Computed values

According to PBE+D3(BJ), NbMoS2Se2 (P-6m2) has a volume of the conventional unit cell (Z = 1) of 114.8 Å³.
According to PBE+U, Li₂MnFeO₄ (C2/c, No. 15) has a volume of the conventional unit cell (Z = 4) of 304.6 Å³.
According to HSE06, Ta₃Nb₃In₂ (I4mm, No. 107) has a volume of the conventional unit cell (16 atoms) of 299.3 Å³.
At the r2SCAN level, Nb₃CrN₄ (Imm2, No. 44) shows a volume of the conventional unit cell of 163.4 Å³ and a number of atoms in the cell of 16.